Simulation summary

HfNb2Au6 (R-3m, no. 166) | r2SCAN | interband contribution to ε2 at 3 eV 14 | interband contribution to ε2 at 5 eV 11